Calculated properties

compound & space group & functional & result \\
\hline
BiSrSbO$_{6}$ & P$\bar{3}$1c & r2SCAN meta-GGA & electron Fröhlich coupling constant 2.02; electron polaron stabilization energy 109 meV; electron polaron mass 0.72 mₑ; Fröhlich electron-phonon coupling parameter for holes 5.93; mean LO phonon frequency ω$_{LO}$ 53 meV \\
CaC$_{2}$ & Immm & r2SCAN meta-GGA & electron Fröhlich coupling constant 2.17; electron polaron stabilization energy 114 meV; electron polaron mass 1.0 mₑ; Fröhlich electron-phonon coupling parameter for holes 3.13; binding energy of the hole polaron 167 meV; polaron-renormalised hole mass 2.6 mₑ \\
C$_{8}$H$_{4}$O$_{4}$Sn & C2 & r2SCAN+rVV10 and r2SCAN & electron Fröhlich coupling constant 4.30; electron polaron stabilization energy 148 meV; Fröhlich electron-phonon coupling parameter for holes 7.93; mean LO phonon frequency ω$_{LO}$ 32 meV \\
CaP & P$\bar{6}$m2 & r2SCAN meta-GGA & electron Fröhlich coupling constant 0.750; electron polaron stabilization energy 28 meV; electron polaron mass 0.31 mₑ; Fröhlich electron-phonon coupling parameter for holes 0.810; binding energy of the hole polaron 29 meV; polaron-renormalised hole mass 0.64 mₑ \\